DFT results

formula, symmetry, functional, remark, result
rhombohedral CaCdPH, R-3m, DFT-PBEsol, -, unit cell volume (hexagonal axes) 436.5 Å³; number of atoms in the cell 24
hexagonal LiBiBa6N2, P-6m2, DFT-r2SCAN, -, unit cell volume (10 atoms) 366.0 Å³; volume per atom 36.60 Å³
rhombohedral Ag8In3Sn, R3m, DFT-r2SCAN, -, unit cell volume (hexagonal axes) 724.4 Å³; number of formula units Z 3; volume per atom 20.12 Å³
tetragonal SrAgAsS4, I-4, SevenNet-0 (machine-learned potential), -, unit cell volume 407.6 Å³; number of atoms in the cell 14; volume per atom 29.12 Å³
tetragonal Mo2CoB2, P4/mbm, DFT-r2SCAN, -, unit cell volume (10 atoms) 103.1 Å³; volume per atom 10.31 Å³
tetragonal NiCo3Al4, P4/mmm, MS-B86bl, -, unit cell volume (Z = 1) 92.18 Å³; volume per atom 11.52 Å³
hexagonal Ge2SiC, P-6m2, r2SCAN+D3(BJ), -, unit cell volume (Z = 1) 87.62 Å³; volume per atom 21.91 Å³
trigonal NaLiZnS2, P3m1, r2SCAN+rVV10, -, unit cell volume 89.30 Å³; number of formula units Z 1
cubic CrCu3, Pm-3m, SevenNet-l3i5 (machine-learned potential), not the ground state, unit cell volume 50.04 Å³; number of formula units Z 1
tetragonal SnGeO4, I41md, DFT-r2SCAN, -, unit cell volume (24 atoms) 257.0 Å³
hexagonal LaPbGe, P-6m2, DFT-PBE, -, unit cell volume (Z = 1) 87.29 Å³
tetragonal ScHf5Pd16Si7, P4/mmm, DFT-r2SCAN, -, unit cell volume 889.7 Å³; number of formula units Z 2; volume per atom 15.34 Å³
BeP2, P21/c, CHGNet 0.3.0 (machine-learned potential), -, unit cell volume 384.2 Å³; number of formula units Z 8
Heusler Pd2TiSn, -, BLYP, -, unit cell volume (16 atoms) 285.0 Å³
orthorhombic ZrTa2TiB4, Pmm2, DFT-r2SCAN, -, unit cell volume 92.98 Å³; number of formula units Z 1
cubic Ba2CaUO6, Fm-3m, DFT-r2SCAN, -, unit cell volume 658.4 Å³; number of atoms in the cell 40; volume per atom 16.46 Å³